DD-RSH-CAM predicts that O vacancy in Sr2TiO3F2 [P4/nmm] (site 4f at 0.75 0.25 0.29) (remark: further charges may be stable) has a transition level above valence band (+2/+1) of 3.86 eV, a transition level below conduction band (+2/+1) of 2.29 eV, a transition level above valence band (+1/0) of 4.60 eV and a transition level below conduction band (+1/0) of 1.55 eV.

r²SCAN predicts that IrFeZn₆ [Pmm2] (remark: not the ground state) has a volume of 13.5 Å³ per atom.

r2SCAN+rVV10 gives C₁₆H₂₂N₂ [P-1] a bulk modulus of 13 GPa.

r²SCAN predicts that pyrite-type MgO₂ has a bulk modulus of 143 GPa.

r2SCAN with HSE06 band edges predicts that a H interstitial defect in Li₃NbO₄ [P2/c] (defect formation energy minimized over growth conditions) (remark: further charges may be stable) has a formation energy with Fermi level in mid gap of 0.55 eV.

r²SCAN gives TaCrNi6 [Pmm2] an elastic constant (C11) of 392 GPa, an elastic constant (C12) of 131 GPa, an elastic constant (C13) of 140 GPa, an elastic constant (C22) of 361 GPa, an elastic constant (C23) of 156 GPa and an elastic constant (C33) of 357 GPa.

r2SCAN+rVV10 with HSE06 band edges gives a La dopant on a Hg site in Mg₂HgTe₃ [Cc] a zero phonon line (hole capture at charge -1) of 1.31 eV, a relaxation energy (hole capture at charge -1) of 0.49 eV, a mean phonon energy (hole capture at charge -1) of 15 meV, a lower bound on the Huang Rhys factor (hole capture at charge -1) of 33.7, a classical barrier to nonradiative capture (hole capture at charge -1) of 0.34 eV and an emission peak if radiative (hole capture at charge -1) of 0.82 eV.

HSE06 predicts that InAl2SbAs2 [Cm] has a calculated band gap of 1.52 eV.